compound; symmetry; method; result
orthorhombic Y7GaS5; Cmcm, #63; r²SCAN; "mean net atomic charge of Y from Bader analysis 1.58 e; mean net atomic charge of Ga from Bader analysis -2.30 e; mean net atomic charge of S from Bader analysis -1.72 e"
tetragonal Cs4US5; I4, #79; r2SCAN+rVV10; "mean net atomic charge of Cs from Bader analysis 0.80 e; mean net atomic charge of U from Bader analysis 2.16 e; mean net atomic charge of S from Bader analysis -1.07 e"
orthorhombic Mg6RhAu5; Cmmm, #65; r²SCAN; "mean net atomic charge of Mg from Bader analysis 1.62 e; mean net atomic charge of Rh from Bader analysis -1.62 e; mean net atomic charge of Au from Bader analysis -1.61 e"
monoclinic Ge4SiS6; Cc, #9; r2SCAN+rVV10; "mean net atomic charge of Ge from Bader analysis 0.88 e; mean net atomic charge of Si from Bader analysis 2.68 e; mean net atomic charge of S from Bader analysis -1.04 e"
monoclinic La6Sb5Te; C2/m, #12; r2SCAN+rVV10; "mean net atomic charge of La from Bader analysis 1.59 e; mean net atomic charge of Sb from Bader analysis -1.64 e; mean net atomic charge of Te from Bader analysis -1.34 e"
monoclinic LaEuGe2O7; C2, #5; r²SCAN; "mean net atomic charge of La from Bader analysis 2.25 e; mean net atomic charge of Eu from Bader analysis 2.17 e; mean net atomic charge of Ge from Bader analysis 2.48 e; mean net atomic charge of O from Bader analysis -1.34 e"
monoclinic C12H11N3O5; P2_1, #4; r2SCAN+rVV10; "mean net atomic charge of C from Bader analysis 0.35 e; mean net atomic charge of H from Bader analysis 0.27 e; mean net atomic charge of O from Bader analysis -0.95 e; mean net atomic charge of N from Bader analysis -0.80 e"
tetragonal HfTiRh4Zn2; P4/mmm, #123; r²SCAN; "mean net atomic charge of Hf from Bader analysis 1.73 e; mean net atomic charge of Ti from Bader analysis 1.55 e; mean net atomic charge of Rh from Bader analysis -0.95 e; mean net atomic charge of Zn from Bader analysis 0.27 e"
monoclinic Tl2BaNbCl8; P2/m, #10; r2SCAN+rVV10; "mean net atomic charge of Tl from Bader analysis 0.77 e; mean net atomic charge of Ba from Bader analysis 1.64 e; mean net atomic charge of Nb from Bader analysis 2.18 e; mean net atomic charge of Cl from Bader analysis -0.67 e"
cubic ScPdPtSn; F-43m, #216; r²SCAN; "mean net atomic charge of Sc from Bader analysis 1.66 e; mean net atomic charge of Pd from Bader analysis -0.72 e; mean net atomic charge of Pt from Bader analysis -1.39 e; mean net atomic charge of Sn from Bader analysis 0.46 e"
RbCe2Se3; P63/mmc; r2SCAN+rVV10; "mean net atomic charge of Rb from Bader analysis 0.78 e; mean net atomic charge of Ce from Bader analysis 1.67 e; mean net atomic charge of Se from Bader analysis -1.37 e"
triclinic YScMg3; P-1, #2; r²SCAN; "mean net atomic charge of Y from Bader analysis 0.86 e; mean net atomic charge of Sc from Bader analysis 0.12 e; mean net atomic charge of Mg from Bader analysis -0.32 e"